DFT results

We ran r2SCAN+SOC on holes in anti-Ruddlesden-Popper Ca4Sb2O (I4/mmm) and found that its maximum PF/τ at room temperature is 4.8 ×10¹⁰ W/(m K² s), its maximum PF/τ at 600 K is 13 ×10¹⁰ W/(m K² s) and its maximum PF/τ at 900 K is 22 ×10¹⁰ W/(m K² s). When electrons in Li2B4O7 (I41cd) is calculated with HSE06+SOC, the maximum PF/τ at room temperature is 3.5 ×10¹⁰ W/(m K² s), the maximum PF/τ at 600 K is 9.4 ×10¹⁰ W/(m K² s) and the maximum PF/τ at 900 K is 17 ×10¹⁰ W/(m K² s). When electrons as charge carriers in ordered Mg₀.₂₅Hg₀.₇₅Se (I4̄2m) is calculated with r2SCAN+SOC (remark: The undoped crystal's own electrons and holes change the coefficient by 10 μV/K or more up to 10¹⁸ per cm³ at 600 K and up to 10¹⁸ at 900 K, and the second set's often at heavier doping and lower temperature too. Those values hang on the gap, and on giving electrons and holes the same relaxation time. r2SCAN usually makes a gap too narrow. HSE06 gives these bands a gap of 0.69 eV), the peak thermoelectric power factor per relaxation time at 900 K for a thermopower magnitude of 100 μV/K or more is 4.3 ×10¹⁰ W/(m K² s). When electrons in beta-Ca2SiO4 (P21/c) is calculated with HSE06+SOC, the maximum PF/τ at room temperature is 2.8 ×10¹⁰ W/(m K² s), the maximum PF/τ at 600 K is 7.7 ×10¹⁰ W/(m K² s) and the maximum PF/τ at 900 K is 13 ×10¹⁰ W/(m K² s). When electrons as charge carriers in ZrTe₅ (Cmcm) is calculated with HSE06+SOC, the maximum PF/τ at 600 K is 110 ×10¹⁰ W/(m K² s) and the maximum PF/τ at 900 K is 160 ×10¹⁰ W/(m K² s). We ran r2SCAN+SOC on electrons as charge carriers in ordered Mg₀.₂₅Zn₀.₇₅WO₄ (P2) and found that its maximum PF/τ at room temperature is 5.8 ×10¹⁰ W/(m K² s), its maximum PF/τ at 600 K is 14 ×10¹⁰ W/(m K² s) and its maximum PF/τ at 900 K is 18 ×10¹⁰ W/(m K² s). We ran HSE06+SOC on electrons as charge carriers in orthorhombic GeS₂ (Fdd2) and found that its maximum PF/τ at room temperature is 9.8 ×10¹⁰ W/(m K² s), its maximum PF/τ at 600 K is 23 ×10¹⁰ W/(m K² s) and its maximum PF/τ at 900 K is 35 ×10¹⁰ W/(m K² s). We ran r2SCAN+SOC on electrons as charge carriers in CuIn₄SbS₈ (R3m) (remark: The undoped crystal's own electrons and holes change the coefficient by 10 μV/K or more up to 10¹⁹ per cm³ at 300 K, up to 10¹⁹ at 600 K and up to 10²⁰ at 900 K, and the second set's often at heavier doping and lower temperature too. Those values hang on the gap, and on giving electrons and holes the same relaxation time. r2SCAN usually makes a gap too narrow. HSE06 gives these bands a gap of 0.36 eV) and found that its maximum PF/τ at room temperature is 1.7 ×10¹⁰ W/(m K² s), its maximum PF/τ at 600 K is 4.2 ×10¹⁰ W/(m K² s) and its maximum PF/τ at 900 K is 7.2 ×10¹⁰ W/(m K² s).